DFT results

DFT (r2SCAN) run on TaV2Pt (Ama2) finished: bulk elastic modulus = 218 GPa
DFT (r2SCAN) run on V3Zn (Cmmm) finished: bulk elastic modulus = 123 GPa
DFT (r2SCAN) run on Sc3MgAl12 (P4/mmm) finished: bulk elastic modulus = 89 GPa
rVV10 run on He (P63/mmc), pressure: 1.5 GPa finished: bulk elastic modulus = 9 GPa
DFT (r2SCAN) run on Ho2FeC4 (Ibam) finished: bulk elastic modulus = 158 GPa
DFT (r2SCAN) run on Ni20Ga3B6 (Fm-3m) finished: bulk elastic modulus = 238 GPa
DFT (r2SCAN) run on Mn2CoNi4Cu (I4/mmm) finished: bulk elastic modulus = 176 GPa
r2SCAN+rVV10 run on Bi2Se2S (Pnma) finished: bulk elastic modulus = 30 GPa
DFT (r2SCAN) run on Fe2PdPt4Cu (P4mm) finished: bulk elastic modulus = 218 GPa
MACE-MPA-0 (machine-learned potential) run on VCu2 (Cmcm) finished: bulk elastic modulus = 140 GPa
DFT (r2SCAN) run on Sc6C2O (C2/m) finished: bulk elastic modulus = 95 GPa
DFT-PBEsol run on Ta4CoFe3 (P4/mmm) finished: bulk elastic modulus = 239 GPa
DFT-PBEsol run on TiPtRu2 (P4/mmm) finished: bulk elastic modulus = 278 GPa
DFT (r2SCAN) run on Hf7NbN8 (Fm-3m) finished: bulk elastic modulus = 284 GPa
r2SCAN+rVV10 run on TlBr2 (Pnna) finished: bulk elastic modulus = 16 GPa
DFT (r2SCAN) run on BaPd2In (P63/mmc) finished: bulk elastic modulus = 52 GPa
DFT (r2SCAN) run on Mg2Ni6C (Fm-3m) finished: bulk elastic modulus = 173 GPa
DFT (r2SCAN) run on Be2PN3 (Pnma) finished: bulk elastic modulus = 223 GPa
r2SCAN+rVV10 run on ZnInAlTe4 (I-4) finished: bulk elastic modulus = 35 GPa
r2SCAN+rVV10 run on SrLaAgTe2Se (Cmcm) finished: bulk elastic modulus = 44 GPa
DFT (r2SCAN) run on Hf5Si3 (P63/mcm) finished: bulk elastic modulus = 147 GPa
DFT (r2SCAN) run on Cr3Sn (Pm-3n) finished: bulk elastic modulus = 218 GPa
DFT (r2SCAN) run on Sc3Fe2Si3 (Cmcm) finished: bulk elastic modulus = 110 GPa
DFT (r2SCAN) run on LuMgPb (I4/mmm) finished: bulk elastic modulus = 60 GPa